{"formula": "Co8H", "sg": "P-3m1", "xc": "r2SCAN", "theoretical density [g/cm³]": 8.99, "cohesive energy of the solid [eV/atom]": 4.42, "electronic density of states at the Fermi level N(E_F) [per eV per atom]": 0.62}